First-principles data

Ta2Co8NiGa in P3m1 by DFT-PBEsol => unit cell volume 139.4 Å³, number of atoms in the cell 12
ScTaO4 (scandium orthotantalate) in I-4m2 by SevenNet-l3i5 (machine-learned potential) => unit cell volume (12 atoms) 162.5 Å³
CsBiF6 in F-43m by DFT-r2SCAN => unit cell volume 807.0 Å³, number of atoms in the cell 32
Li2InFeS4 in F222 by DFT-PBE => unit cell volume 572.3 Å³, number of formula units Z 4
NaBiF4 (sodium bismuth tetrafluoride) in R-3m by PET-MAD-S 1.6+D3(BJ) (machine-learned potential) => unit cell volume (hexagonal axes, Z = 3) 264.4 Å³
BiTeI (bismuth tellurium iodide) in P3m1 by PBE+D3(BJ) => unit cell volume 111.2 Å³, number of atoms in the cell 3
Si5O9Br2 in R3m by DFT-r2SCAN => unit cell volume (hexagonal axes, 48 atoms) 1047 Å³
HeCoF3 in Cmmm by r2SCAN+U => unit cell volume 110.7 Å³, number of atoms in the cell 10
HfSiO4 (hafnium(IV) silicate) in P21/c by MACE-MPA-0 (machine-learned potential) => unit cell volume (12 atoms) 120.6 Å³
Pt5Si in P-1 by DFT-HSE06 => unit cell volume (Z = 1) 89.73 Å³, volume per atom 14.96 Å³
SnO2 in R32 by SevenNet-l3i5+D3(BJ) (machine-learned potential) => unit cell volume (hexagonal axes) 723.3 Å³, number of formula units Z 9
Cs3NbSn3Sb2 in Cmcm by DFT-r2SCAN => unit cell volume 1514 Å³, number of atoms in the cell 36
CeU2O6 in P-3m1 by r2SCAN+U => unit cell volume (9 atoms) 122.7 Å³, volume per atom 13.63 Å³
SO2 in Pmc21 by rVV10 (remark: doubtful: two programs disagree under rVV10) => unit cell volume (24 atoms) 333.0 Å³
Ti3Ta3Al2C4 in P-3m1 by DFT-HSE06 => unit cell volume (Z = 1) 154.0 Å³
Li2PtIn in F-43m by revTPSS => unit cell volume 248.3 Å³, number of formula units Z 4
alpha-ThSi2-type lanthanum disilicide in I41/amd by DFT-PBE => unit cell volume (12 atoms) 260.9 Å³
Sr2GeSe3 in P-3m1 by DFT-r2SCAN => unit cell volume 169.1 Å³, number of formula units Z 1
chalcopyrite CGSe by CHGNet 0.3.0 (machine-learned potential) => unit cell volume 360.9 Å³, number of formula units Z 4
WZr2TaSi4 in Pmmm by DFT-PBE => unit cell volume (Z = 1) 132.6 Å³, volume per atom 16.57 Å³
BeCd3Te2Se2 in Cmm2 by BEEF-vdW => unit cell volume 477.3 Å³, number of atoms in the cell 16, volume per atom 29.83 Å³
Fe7Ni in Fm-3m by DFT-PBEsol (remark: not the ground state; doubtful) => unit cell volume 328.6 Å³, number of formula units Z 4
ScPbAsI2 in P-6m2 by optB88-vdW => unit cell volume 208.7 Å³, number of atoms in the cell 5, volume per atom 41.74 Å³
AuAl5Si4 in Cmcm by DFT-r2SCAN => unit cell volume (Z = 4) 745.2 Å³
NiUO4 in I-4m2 by r2SCAN+U => unit cell volume (12 atoms) 166.7 Å³
SrZn4Cu in Cmmm by DFT-PBEsol => unit cell volume 207.5 Å³, number of atoms in the cell 12
MoAlB MAB phase in Cmcm by DFT-PBEsol => unit cell volume (12 atoms) 137.8 Å³
Zr2CdC in Cmcm by PET-OMat-S (machine-learned potential) => unit cell volume (Z = 4) 285.3 Å³
D03 Fe3Ga in Fm-3m by DFT (LDA) => unit cell volume 177.9 Å³, number of formula units Z 4, volume per atom 11.12 Å³
K2TaBr2Cl4 in C2/m by r2SCAN+rVV10 => unit cell volume (Z = 2) 504.0 Å³
HfGeS in P4/nmm by DFT (LDA) => unit cell volume 99.21 Å³, number of formula units Z 2
SnMoO4 in I41md by DFT-r2SCAN => unit cell volume (24 atoms) 283.8 Å³